compound & space group & case & method & remark & result & measured \\
\hline
L12 FePt3 & Pm-3m & +0.8% biaxial strain in the (001) plane & MVS & not the ground state & density of electronic states g(E) within roughly 0.2 eV on either side of the Fermi level 0.593 states/eV per atom; ⟨v$_F$⟩ 4.530 10⁵ m/s; spin polarization near the Fermi level -54.09 %; maximum atom-resolved spin moment 3.520 μB & unstrained FePt3 (Pm-3m): ordered moment 3.3 μB (for Fe) \\
Nb$_2$Ru$_5$Ti$_3$ & No. 123 & - & DFT-PBEsol & - & density of electronic states g(E) within roughly 0.2 eV on either side of the Fermi level 0.676 states/eV per atom; Hill-averaged shear modulus G$_H$ 94.65 GPa; Young's modulus (Voigt–Reuss–Hill average) 251.4 GPa; elastic stiffness c11 382.9 GPa; elastic stiffness c12 156.3 GPa; elastic stiffness c13 188.3 GPa & - \\
SrMoO$_3$ (strontium molybdate(IV)) & No. 74 & strained +6.75% in shear between [100] and [001] & r2SCAN+SOC & - & density of electronic states g(E) within roughly 0.2 eV on either side of the Fermi level 0.414 states/eV per atom & - \\
BiCoS & No. 31 & - & DFT (LDA) & - & density of electronic states g(E) within roughly 0.2 eV on either side of the Fermi level 0.463 states/eV per atom & - \\